monoclinic BiInSb2Te6 (Cm, monoclinic) was studied in PBE+D3(BJ), where its unit cell volume (20 atoms) equals 632.3 Å³.

Within LDA, In4AlAs3Sb2 (Imm2) is found to have a conventional cell volume of 577.1 Å³, a number of atoms in the cell of 20 and a volume per atom of 28.85 Å³.

Within r2SCAN, hexagonal Na2Au3Si4O8 (P6/mmm, hexagonal) is found to have a unit cell volume of 294.3 Å³ and a number of formula units Z of 1.

rock-salt zirconium(III) nitride (Fm-3m, cubic) was studied in PBE, where its volume of the unit cell equals 97.11 Å³ and its number of atoms in the cell equals 8.

Within CHGNet 0.3.0 (machine-learned potential), cubic Pb2SrIrO6 (Fm-3m, cubic) is found to have a unit cell volume of 631.6 Å³, a number of atoms in the cell of 40 and a volume per atom of 15.79 Å³.

monoclinic BeAlSiAs3 (C2, monoclinic) was studied in r2SCAN, where its unit-cell volume equals 2919 Å³ and its number of atoms in the cell equals 144.

rhombohedral NdSmAl2O6 (R32, rhombohedral) was studied in r2SCAN, where its unit-cell volume (hexagonal axes, 30 atoms) equals 315.0 Å³.

Within r2SCAN, SrSc2O2 (I4/mmm) is found to have a unit cell volume of 2580 Å³ and a number of atoms in the cell of 120.

Within MACE-MPA-0 (machine-learned potential), monoclinic In2ScGa2AlN6 (Cm, monoclinic) is found to have a cell volume V of 319.3 Å³ and a number of formula units Z of 2.

orthorhombic KAu2 (Imma, orthorhombic) was studied in PBEsol, where its unit-cell volume (Z = 4) equals 293.9 Å³ and its volume per atom equals 24.50 Å³.

Within PBEsol, tetragonal Fe2SiGe (P4/mmm, tetragonal) is found to have a volume of the conventional unit cell of 43.68 Å³ and a number of formula units Z of 1.

Within HISS, monoclinic Zr2CoSb (P2_1/m, monoclinic) is found to have a unit cell volume of 155.9 Å³ and a number of formula units Z of 2.